| compound | symmetry | case | functional | remark | result |
|---|---|---|---|---|---|
| Ba2PtZrO6 | Fm-3m | vacancy on the oxygen sublattice | r²SCAN with HSE06 band edges | further charges may be stable | unpaired electrons (charge +2) 0.00; unpaired electrons (charge +1) 1; unpaired electrons (charge 0) 0.00 |
| BaAu2Al3 | C2/m | - | r2SCAN | - | nearest neighbours (Au–Al) 2.54 Å; nearest neighbours (Ba–Au) 3.47 Å |
| WO2(111) slab | Fm-3m | 14.1 Å slab | LDA | doubtful: it includes the strain energy of another functional's geometry | surface energy 1.4 J/m2 |
| CaTmIn6 | P4/mmm | - | r2SCAN | - | bulk modulus 51 GPa |
| BaHgS2 | Pmc21 | conduction-band electrons | r²SCAN with spin–orbit coupling | - | highest power factor over relaxation time (300 K) 2.8 ×10¹⁰ W/(m K² s); highest power factor over relaxation time (600 K) 6.8 ×10¹⁰ W/(m K² s); highest power factor over relaxation time (900 K) 11 ×10¹⁰ W/(m K² s) |
| GdCuS2 | P21/c | - | r2SCAN | - | rms displacement along one axis at 0 K (Gd) 0.035 Å; rms displacement along one axis at 0 K (Cu) 0.052 Å; rms displacement along one axis at 0 K (S) 0.049 Å |
| B2 MnRh | - | +2.4% (110) biaxial strain | CHGNet 0.3.0 (machine-learned potential) | - | energy relative to the unstrained cell 5.291 meV/atom; mean in-plane stress, positive in tension 2.296 GPa |
| hexagonal Nb3Te4(11-20)/hexagonal Sc2O2S(0001) | - | - | r²SCAN+rVV10 | - | shortest distance across 1.98 Å; interface dipole 0.78 eV |
| Sc2ZnB2 | Cmmm | - | r2SCAN | - | unscreened plasma energy of free electrons 4.91 eV; least unscreened plasma energy over polarisations 4.30 eV; lowest plasmon 17.27 eV; sunlight absorbed by an opaque piece 49 %; daylight through a 10 nm film 39 %; width of hyperbolic range 0.00 eV |
| C12H21NO3S | P21 | - | r²SCAN+rVV10 | - | energy of formation -0.2 eV/atom |
| Pd3Pt4In | I4/mmm | - | r2SCAN | - | reflectance (450 nm) 64 %; reflectance (550 nm) 69 %; reflectance (633 nm) 72 %; reflectance (650 nm) 72 % |
| Ni3Sb/6H-SiC(0001) | - | - | r2SCAN | - | interface energy 1.09 J/m² |